Computed values

AFQMC on the volume (with the RPA's size correction) run on Al2O6ScY [Pmc2_1] finished: AFQMC equilibrium volume = 9.78 Å³/atom, AFQMC volume correction = 0.2 %, B_AFQMC = 220 GPa